DFT (LDA) gives trigonal Ni9WCr2 (P-3m1, No. 164) (remark: doubtful: it includes the strain energy of another functional's geometry) an energy of mixing from CrNi3 and WNi3 in the Pm-3m structure of -41.95 meV/atom.